PBEsol run on NaLaAuBi in F-43m finished: unit-cell volume = 425.0 Å³, number of atoms in the cell = 16
PBE run on Sc2TaNbO8 in P2 finished: unit-cell volume = 143.3 Å³, number of formula units Z = 1